r²SCAN run on W3Mo in Fm-3m, (100) surface, ending in WMo over 2 W finished: E_vac − E_F = 3.95 eV
r2SCAN+rVV10 run on RhO2 (rhodium(IV) oxide) in I4/m, #87 finished: largest principal plasma frequency = 1.43 eV, ω_p,max/ω_p,mid = 1.8
r²SCAN run on Ba2PbThO6 in P2_1/c, #14 finished: E(VB) − E(VB−1) = 0.00 eV
r²SCAN run on Ba4SbICl4 in Cm, #8, uniaxially strained by +1.5% along [010], zero transverse strain finished: nearest-neighbor distance averaged over all atoms = 3.214 Å, smallest first-neighbour distance of barium = 3.064 Å, distance from Ba to its farthest first-shell neighbor = 3.801 Å
r2SCAN+U+rVV10 run on (NH4)2Co(H2P2O7)2·2H2O in P-1, #2 finished: hole effective mass m_h* at 3° from [010] = 22 m_e
r²SCAN run on ordered Mg0.125Cd0.875O in P3m1, #156 finished: modulus of rigidity = 19.0 GPa, elastic modulus = 53.8 GPa, Poisson's coefficient ν = 0.42, mass per unit volume = 6.23 g cm⁻³, B = 104 GPa, universal anisotropy index (5G_V/G_R + K_V/K_R − 6) = 0.19
r2SCAN+rVV10 run on Ba2Ni5Ge4 in C2/m finished: modulus of rigidity = 29 GPa, elastic modulus = 76 GPa
r²SCAN run on ScMoAl2 in Immm, #71 (remark: metallic, and in good metals electrons carry most of the heat) finished: bulk-to-shear modulus ratio = 1.75, longitudinal speed of sound = 6.83 km s⁻¹, speed of sound (transverse waves) = 3.89 km s⁻¹, mean acoustic wave velocity = 4.32 km s⁻¹, θ_D = 504 K, minimum lattice thermal conductivity = 1.2 W/m-K